Calculated properties

AlPt (space group P4/nmm) by PET-OMat-S (machine-learned potential) → volume of the conventional unit cell 60.92 Å³, number of formula units Z 2, volume per atom 15.23 Å³
SnSiGe2 (space group R3m) by PET-OMat-S (machine-learned potential) → volume of the conventional unit cell (hexagonal axes) 309.8 Å³, number of formula units Z 3
PI5Cl3 (space group P-1) by r2SCAN+D4 → volume of the conventional unit cell 731.3 Å³, number of atoms in the cell 18
YScS2 (space group R-3m) by DFT (r2SCAN) → volume of the conventional unit cell (hexagonal axes, 12 atoms) 232.4 Å³, volume per atom 19.37 Å³
alpha-tungstic oxide (space group P4/nmm) by PET-OMat-S (machine-learned potential) → volume of the conventional unit cell (8 atoms) 114.8 Å³, volume per atom 14.35 Å³
NbWV2Se8 (space group Imm2) by DFT-PBEsol → volume of the conventional unit cell 502.1 Å³, number of formula units Z 2
Ag2PSe3 (space group R-3) by optB86b-vdW → volume of the conventional unit cell (hexagonal axes) 800.6 Å³, number of formula units Z 6
RbSbF6 (rubidium hexafluoroantimonate) (space group R-3) by DFT (r2SCAN) → volume of the conventional unit cell (hexagonal axes, Z = 3) 386.6 Å³
Bi4CdMgBa4 (space group Cm) by SevenNet-l3i5 (machine-learned potential) → volume of the conventional unit cell 846.5 Å³, number of formula units Z 2
BiOCl (bismuthyl chloride) (space group Pnma) by MACE-MPA-0+D3(BJ) (machine-learned potential) → volume of the conventional unit cell 232.1 Å³, number of atoms in the cell 12
NiIrSi2 (space group Pmn2_1) by DFT (r2SCAN) → volume of the conventional unit cell 106.2 Å³, number of atoms in the cell 8
Sn2STeSe2 (space group Cm) by r2SCAN+rVV10 → volume of the conventional unit cell 408.9 Å³, number of formula units Z 2
RuCo2Dy5 (space group I4/mcm) by DFT (r2SCAN) → volume of the conventional unit cell 710.7 Å³, number of formula units Z 4
W3InO9 (space group P-3m1) by DFT (r2SCAN) → volume of the conventional unit cell (Z = 1) 171.6 Å³
Nb4Ta3Hf (space group Cmmm) by DFT (r2SCAN) → volume of the conventional unit cell 296.1 Å³, number of formula units Z 2
Mg23ON15H (space group P1) by r2SCANh → volume of the conventional unit cell (80 atoms) 972.0 Å³
Hg5ZnS2Te4 (space group P3m1) by DFT-PBEsol → volume of the conventional unit cell 363.6 Å³, number of atoms in the cell 12
GaAu2Sb (space group R-3m) by DFT-PBEsol → volume of the conventional unit cell (hexagonal axes, 12 atoms) 243.9 Å³
YSi (yttrium monosilicide) (space group P2_1/m) by HSE12s → volume of the conventional unit cell (4 atoms) 86.20 Å³
Mn8CN (space group Fm-3m) by SevenNet-l3i5 (machine-learned potential) → volume of the conventional unit cell (Z = 4) 437.7 Å³, volume per atom 10.94 Å³
Cu4Pt2Ba (space group I4/mmm) by DFT (r2SCAN) → volume of the conventional unit cell (Z = 2) 227.6 Å³, volume per atom 16.26 Å³
InCsTe2 (space group C2/c) by BEEF-vdW → volume of the conventional unit cell (Z = 16) 3003 Å³
Al4MoTi (space group Amm2) by DFT-PBEsol → volume of the conventional unit cell (12 atoms) 181.9 Å³
PbSe (lead monoselenide) (space group I4_1/amd) by r2SCAN+rVV10 → volume of the conventional unit cell (16 atoms) 455.4 Å³